- calcium zirconium sulfide (Ca6ZrS8) [Fm-3m]: DFT (r2SCAN) total magnetic moment per atom 0.0 Bohr magnetons per atom
- Nb2SiO7 [P-1]: DFT (r2SCAN) total magnetic moment per atom 0.0 Bohr magnetons per atom
- Fe2CuGeC2O4F12 [P-1]: r²SCAN+rVV10 (remark: the magnetic order is undecided) total magnetic moment per atom 0.0 Bohr magnetons per atom
- copper chromium sulfide (CuCr2S4) [I41/amd], under biaxial strain of -1% in the (001) plane: DFT-PBEsol total magnetic moment per atom 0.7 Bohr magnetons per atom; vs expt.: unstrained CuCr2S4 (spinel, Fd-3m): saturation moment per atom 0.71 μB (approximate value)
- scandium oxide (Sc3O4) [P2/c]: DFT (r2SCAN) total magnetic moment per atom 0.0 Bohr magnetons per atom
- NiAs-type CrS, with the lattice vectors of NbS: DFT (LDA) total magnetic moment per atom 1.2 Bohr magnetons per atom
- Gd2Zr2O7 [Fd-3m]: DFT (r2SCAN) total magnetic moment per atom 0.0 Bohr magnetons per atom
- nickel manganese oxide (Ni2Mn3O8) [Pmn21]: DFT (r2SCAN) total magnetic moment per atom 0.4 Bohr magnetons per atom